rhombohedral ordered Cd0.375Hg0.125Zn0.5S (R3m) by GGA-PBEsol → conventional cell volume (hexagonal axes, 48 atoms) 1056 Å³
tetragonal ordered Au2Te0.5Se0.5 (P4mm) by optB88-vdW → conventional cell volume 155.6 Å³, number of atoms in the cell 6, volume per atom 25.93 Å³
hexagonal Zr6PdBi2 (P-62m) by r²SCAN-L → cell volume V 205.6 Å³, number of atoms in the cell 9, volume per atom 22.84 Å³
Rb3TeF8 (I-42m) by r²SCAN → conventional cell volume 427.4 Å³, number of formula units Z 2, volume per atom 17.81 Å³
Bi (Fm-3m) by LDA → cell volume 120.0 Å³, number of atoms in the cell 4
trigonal BiZnAsO6 (P-31c) by r²SCAN → cell volume (Z = 2) 197.1 Å³
Pd8Pt2Sb (C2/m) by r²SCAN → conventional cell volume 337.9 Å³, number of atoms in the cell 22
rhombohedral CrPdFe3Ni (R3m) by r²SCAN → unit cell volume (hexagonal axes) 236.6 Å³, number of formula units Z 3
orthorhombic Li2HgSiS2Se2 (Fmm2) by GGA-PBEsol → volume of the unit cell 700.2 Å³, number of formula units Z 4
trigonal Sn2GeSi5 (P3m1) by LAK → volume of the unit cell 197.7 Å³, number of formula units Z 1, volume per atom 24.71 Å³
MgAl2P2 (P63/mmc) by r²SCAN → conventional cell volume 194.9 Å³, number of atoms in the cell 10
orthorhombic SrPt3Al5 (Cmcm) by r²SCAN → volume of the conventional unit cell 674.3 Å³, number of atoms in the cell 36, volume per atom 18.73 Å³
monoclinic AsSeI (P21/c) by r²SCANh → cell volume 400.3 Å³, number of formula units Z 4
tetragonal DyBi2O4Cl (P4/mmm) by r²SCANh → cell volume (Z = 1) 132.6 Å³
YScCu2Ga2 (P-3m1) by PET-MAD-S 1.6 (machine-learned potential) → unit cell volume 106.5 Å³, number of atoms in the cell 6
cubic perovskite SrNbO3 by GGA-PBE → cell volume 67.05 Å³, number of atoms in the cell 5
orthorhombic NaCu2O2 (Pnma) by r²SCAN+U → conventional cell volume 236.2 Å³, number of formula units Z 4
monoclinic disodium carbonate by RPBE → unit cell volume 307.3 Å³, number of atoms in the cell 24, volume per atom 12.80 Å³
tetragonal ordered Cd0.5Zn0.5GeAs2 (I-4) by HSE → cell volume 384.3 Å³, number of atoms in the cell 16
monoclinic Ni3Sc2O6 (C2/m) by r²SCAN+U → unit cell volume 232.8 Å³, number of atoms in the cell 22
K3Ac2NpSe6 (C2/m) by r²SCAN+rVV10 → unit cell volume 786.7 Å³, number of formula units Z 2
Ni7Pd3 (C2/m) by OFR2 → cell volume (20 atoms) 236.0 Å³, volume per atom 11.80 Å³
LaSc3As4 (Cmmm) by r²SCAN → cell volume (16 atoms) 366.5 Å³
Ti3Ta2AlC2 (P3m1) by PET-OMat-S (machine-learned potential) → unit cell volume 116.2 Å³, number of atoms in the cell 8